First-principles data

According to r2SCAN, Rh3Ir (Cmmm) has an interband ε2 (3 eV) of 16 and an interband ε2 (5 eV) of 3.8.
According to r2SCAN, tetragonal Pd2VNb (P4/mmm, No. 123) has an interband ε2 (0.5 eV) of 90, an interband ε2 (0.75 eV) of 69, an interband ε2 (1 eV) of 52, an interband ε2 (1.25 eV) of 38, an interband ε2 (1.5 eV) of 30 and an interband ε2 (2 eV) of 22.
At the r2SCAN level, hexagonal Sn3Rh2NiMg3 (P-62m, No. 189) shows an interband ε2 (3 eV) of 13 and an interband ε2 (5 eV) of 7.4.
At the r2SCAN level, La3Pd7Ge4 (C2/m) shows an interband ε2 (3 eV) of 12 and an interband ε2 (5 eV) of 7.1.
According to r2SCAN, cubic Rh3LuB (Pm-3m, No. 221) has an interband ε2 (3 eV) of 14 and an interband ε2 (5 eV) of 8.9.
According to r2SCAN, BaIn4Ga2 (Cmmm) has an interband ε2 (3 eV) of 12 and an interband ε2 (5 eV) of 2.3.
At the r2SCAN level, Chevrel phase Mo6CaS8 shows an interband ε2 (3 eV) of 12 and an interband ε2 (5 eV) of 11.
According to r2SCAN, Ba2RhCuZn6 (Fm-3m) has an interband ε2 (3 eV) of 11 and an interband ε2 (5 eV) of 6.2.
At the r2SCAN level, tetragonal Al9Ru5Y2 (I4/mmm, No. 139) shows an interband ε2 (3 eV) of 13 and an interband ε2 (5 eV) of 11.
At the r2SCAN level, tetragonal Pt8Sc (I4/mmm, No. 139) shows an interband ε2 (3 eV) of 16 and an interband ε2 (5 eV) of 6.8.
According to r2SCAN, monoclinic Al2Au5Pd5 (C2/m, No. 12) has an interband ε2 (3 eV) of 9.2 and an interband ε2 (5 eV) of 5.5.
According to r2SCAN, orthorhombic PtZr2 (Pnma, No. 62) has an interband ε2 (3 eV) of 15 and an interband ε2 (5 eV) of 13.
At the r2SCAN level, hexagonal Al3PtCa2 (P63/mmc, No. 194) shows an interband ε2 (3 eV) of 13 and an interband ε2 (5 eV) of 6.4.
According to r2SCAN+U, orthorhombic Cu3NaF6 (Cmmm, No. 65) has an interband ε2 (0.5 eV) of 1.4, an interband ε2 (0.75 eV) of 0.38, an interband ε2 (1 eV) of 0.04, an interband ε2 (1.25 eV) of 0.00, an interband ε2 (1.5 eV) of 0.00 and an interband ε2 (2 eV) of 0.22.
According to r2SCAN, tetragonal GaPt2SrSi (P4/nmm, No. 129) has an interband ε2 (0.5 eV) of 81, an interband ε2 (0.75 eV) of 59, an interband ε2 (1 eV) of 38, an interband ε2 (1.25 eV) of 22, an interband ε2 (1.5 eV) of 16 and an interband ε2 (2 eV) of 11.
At the r2SCAN level, monoclinic TiRhPdSe4 (Cm, No. 8) shows an interband ε2 (0.5 eV) of 31, an interband ε2 (0.75 eV) of 28, an interband ε2 (1 eV) of 25, an interband ε2 (1.25 eV) of 25, an interband ε2 (1.5 eV) of 25 and an interband ε2 (2 eV) of 15.